| formula | symmetry | method | ρλ along the worst axis [×10⁻¹⁶ Ω m²] |
|---|---|---|---|
| monoclinic W$_2$Ti$_4$C$_3$S$_3$ | C2/c | r2SCAN meta-GGA | 32.7 |